Computed values

Within HSE06, WFeCoSi (space group F-43m, no. 216) is found to have an elastic tensor component C44 of 132.6 GPa, a largest local spin magnetic moment μ_spin of 1.822 Bohr magnetons, a VRH Poisson's ratio of 0.324, a v_L (polycrystal) of 5.791 km s⁻¹, a polycrystalline transverse sound velocity of 2.953 km s⁻¹ and a Debye temperature Θ_D from the average sound velocity of 428.9 K.